Simulation summary

| crystal | symmetry | system | theory | remark | result |
|---|---|---|---|---|---|
| Al2InN3 | Cc | - | r2SCAN meta-GGA | - | slope of ω(P) for the highest-energy phonon 5.5 cm-1/GPa; Gruneisen parameter of the highest phonon mode 1.38; min. Grüneisen γ (modes ≥ 50 cm-1) -0.2; modulus of volume elasticity 184 GPa |
| Bi12Cl2Rh3 | Fddd | - | r2SCAN+rVV10 | - | Rh 4d electron count per atom (filled states) 8.4; Rh 4d-band center vs. E_F (occupied states) -2.61 eV; Bi 6s electron count per atom (filled states) 1.9; Bi 6s-band center vs. E_F (occupied states) -10.84 eV; Bi 6p electron count per atom (filled states) 2.9; Bi 6p-band center vs. E_F (occupied states) -3.00 eV |
| calcium cyanamide (CaCN2) | Pnma | (100)-oriented surface, N termination above C, from the bulk band edges | HSE06 hybrid DFT | - | surface ionization energy 6.0 eV |
| CaWON2 | Pmc21 | - | r2SCAN meta-GGA | - | W–N nearest-neighbor distance 1.79 Å; W–O nearest-neighbor distance 1.91 Å; Ca–N nearest-neighbor distance 2.40 Å |
| β-tellurium dioxide | Pbca | temperature: 300 K | r2SCAN+rVV10 | - | ω at 50% κ_ph accumulation 46 cm⁻¹; ω at 90% κ_ph accumulation 185 cm⁻¹ |
| Mn2Fe3O2 | I4/mmm | (001) surface | r2SCAN meta-GGA | - | surface formation energy 1.3 J/m^2 |
| MgSc2Zn | P4/mmm | - | GGA-PBEsol | doubtful | average v_F 2.126 10⁵ m/s |
| glassy Al28.57Mg14.29O57.14 | - | point defect N_i, average over sites, Fermi level at the valence band maximum, referenced to the N2 molecule | r2SCAN meta-GGA | the same calculation in HSE06 failed its lab check; a learned potential made the glass | formation energy in charge state +1 2.60 eV; formation energy in charge state 0 3.96 eV; formation energy in charge state -1 5.56 eV; formation energy in charge state -2 7.90 eV; formation energy in charge state -3 10.25 eV |